DFT results

Crystal, Symmetry, Theory, Result
TiCo2B4, #71, PET-OMat-S (machine-learned potential), volume of the unit cell 113.9 Å³; number of atoms in the cell 14; volume per atom 8.134 Å³
Hf2NbGeO8, #12, DFT (PBE), unit-cell volume (Z = 2) 259.0 Å³; volume per atom 10.79 Å³
NbMoN2, #164, DFT (PBEsol), unit-cell volume 40.73 Å³; number of atoms in the cell 4
CdHgSe2, #156, PET-OMAD-S (machine-learned potential), cell volume 113.9 Å³; number of atoms in the cell 4
Ta4WSb3As, #8, r2SCAN+rVV10, unit-cell volume (18 atoms) 357.7 Å³
YSc2Al2N5, C2/m, DFT (PBE), unit-cell volume 221.1 Å³; number of atoms in the cell 20
MgZn3O4, Amm2, r2SCAN meta-GGA, cell volume V (16 atoms) 198.1 Å³
MoAl12, #204, r2SCAN meta-GGA, unit-cell volume (26 atoms) 428.0 Å³; volume per atom 16.46 Å³